Compound  Space group  Theory  ρλ along the worst axis [×10⁻¹⁶ Ω m²]
tetragonal SnMgY  I4/mmm, No. 139  DFT-r2SCAN  56.9
tetragonal Ag₁₂La  I4/mmm, No. 139  DFT-r2SCAN  26.1